First-principles data

crystal, space group, functional, magnetization M [μ_B/atom]
rhombohedral KNpF6, "R-3m, no. 166", r2SCAN+U, 0.25
tetragonal TaMn, "I41/amd, no. 141", r2SCAN, 0.00
orthorhombic NbFeSi2, "Pbam, no. 55", r2SCAN, 0.00
cubic Mn2VGe, "Fm-3m, no. 225", r2SCAN, 1.23
PbCoBr4, Cmcm, r2SCAN+U+rVV10, 0.00
tetragonal FeNiPt2, "P4/mmm, no. 123", r2SCAN, 1.29
hexagonal Gd3O, "P6322, no. 182", PBEsol, 5.65
monoclinic Y3Sc3Ni, "C2/m, no. 12", r2SCAN, 0.00